Simulation summary

CuNCO (P2_1/m, monoclinic) by rev-vdW-DF2 -> conventional cell volume (Z = 2) 109.9 Å³
AgAu4In (P-6m2) by PET-OMat-S (machine-learned potential) -> unit cell volume 113.3 Å³, number of formula units Z 1